DFT results

Calculations on GaGe₂Ru₃Sc₃ (space group P-62m, #189) with DFT (r2SCAN) yield an intensity reflection coefficient at 450 nm of 47 %, an intensity reflection coefficient at 550 nm of 48 %, an intensity reflection coefficient at 633 nm of 53 % and an intensity reflection coefficient at 650 nm of 53 %.

Calculations on Hg₂La (space group P6/mmm, #191) with DFT (r2SCAN) yield an intensity reflection coefficient at 450 nm of 44 %, an intensity reflection coefficient at 550 nm of 59 %, an intensity reflection coefficient at 633 nm of 67 % and an intensity reflection coefficient at 650 nm of 67 %.

With DFT (r2SCAN), we obtain for BiIn2MoO8 (space group Cmmm) an intensity reflection coefficient at 450 nm of 23 %, an intensity reflection coefficient at 550 nm of 18 %, an intensity reflection coefficient at 633 nm of 16 % and an intensity reflection coefficient at 650 nm of 16 %.

With DFT (r2SCAN), we obtain for epsilon-H₂Ti (space group I4/mmm, #139) an intensity reflection coefficient at 450 nm of 49 %, an intensity reflection coefficient at 550 nm of 53 %, an intensity reflection coefficient at 633 nm of 55 % and an intensity reflection coefficient at 650 nm of 55 %.

With DFT (r2SCAN), we obtain for Ba₂In₃PdPt₄ (space group P-4m2, #115) an intensity reflection coefficient at 450 nm of 50 %, an intensity reflection coefficient at 550 nm of 47 %, an intensity reflection coefficient at 633 nm of 54 % and an intensity reflection coefficient at 650 nm of 55 %.

With DFT (r2SCAN), we obtain for ordered BaPd₃As₀.₅P₀.₅ (space group R-3m, #166) an intensity reflection coefficient at 450 nm of 44 %, an intensity reflection coefficient at 550 nm of 44 %, an intensity reflection coefficient at 633 nm of 47 % and an intensity reflection coefficient at 650 nm of 47 %.

Calculations on ordered Ba₀.₇₅Ca₀.₂₅Au (space group P4/mmm, #123) with DFT (r2SCAN) yield an intensity reflection coefficient at 450 nm of 29 %, an intensity reflection coefficient at 550 nm of 30 %, an intensity reflection coefficient at 633 nm of 46 % and an intensity reflection coefficient at 650 nm of 49 %.

With DFT (r2SCAN), we obtain for BiC₂SbZr₄ (space group P-6m2, #187) an intensity reflection coefficient at 450 nm of 44 %, an intensity reflection coefficient at 550 nm of 51 %, an intensity reflection coefficient at 633 nm of 52 % and an intensity reflection coefficient at 650 nm of 53 %.